Task: estimate the DFT (r2SCAN) result for Ca3Sb2S3 (space group P4/nmm).
Answer: crystallographic density D_x 3.71 g cm⁻³, E_hull (compound itself excluded from the hull) 118 meV per atom, atomization energy per atom 4.25 eV per atom and N(E_F) 0.09 per eV per atom

Q: What does DFT (r2SCAN) give for BaZnOTe (space group P6_3mc)?
A: The crystallographic density D_x is 5.550 g cm⁻³, the average nearest-neighbor distance is 2.269 Å, the unit cell dimension a is 4.322 Å, the lattice parameter c is 12.81 Å and the Te-site bond length averaged over the 3 nearest neighbours is 2.702 Å.

Task: estimate the DFT (r2SCAN) result for Ta3Au (space group P4/mmm).
Answer: crystallographic density D_x 17.31 g cm⁻³, average nearest-neighbor distance 2.836 Å, unit cell dimension a 3.374 Å, lattice parameter c 6.236 Å and Ta-site bond length averaged over the 14 nearest neighbours 3.033 Å

Task: estimate the DFT (r2SCAN) result for Hf3Bi2Sb (space group Cmcm).
Answer: crystallographic density D_x 12.40 g cm⁻³, E_hull (compound itself excluded from the hull) -11 meV per atom, atomization energy per atom 4.75 eV per atom and N(E_F) 0.47 per eV per atom